According to r2SCAN, monoclinic Cs<sub>3</sub>(HSeO<sub>4</sub>)(SeO<sub>4</sub>) [P2<sub>1</sub>/m, monoclinic] has a F<sub>vib</sub> including zero-point energy at 50 K of 74 meV per atom, a F<sub>vib</sub> including zero-point energy at 100 K of 70 meV per atom, a F<sub>vib</sub> including zero-point energy at 200 K of 51 meV per atom, a F<sub>vib</sub> including zero-point energy at 298 K of 25 meV per atom, a F<sub>vib</sub> including zero-point energy at 600 K of -91 meV per atom and a F<sub>vib</sub> including zero-point energy at 1000 K of -297 meV per atom.

At the r2SCAN level, K4Rh3IrSe8 [R-3m] shows a number of 3p electrons per potassium atom in filled states of 6.0, a band center ε_3p − E<sub>VBM</sub> of occupied K states of -14.52 eV, a number of 4d electrons per rhodium atom in filled states of 8.0, a band center ε_4d − E<sub>VBM</sub> of occupied Rh states of -2.22 eV, a number of 5d electrons per iridium atom in filled states of 7.7 and a band center ε_5d − E<sub>VBM</sub> of occupied Ir states of -2.28 eV.

At the r2SCAN level, Hg2Tl6Sb [P-62m] shows an unscreened Drude plasma frequency ħω_p of 4.03 eV, a minimum unscreened plasma energy over polarizations of 3.51 eV, a lowest plasmon energy of 10.11 eV, a plasmonic quality factor −ε<sub>1</sub>/ε<sub>2</sub> at 633 nm of 0.15, an α<sub>s</sub> (opaque sample) of 33 % and a visible light transmittance of a 10 nm film of 16 %.

At the r2SCAN level, trigonal MgRhBi<sub>2</sub> [P-3m1, trigonal] shows a CIE 1976 lightness of 83, a redness (a*) of 1, a color parameter b* of 7 and a CIE 1976 a,b chroma of 7.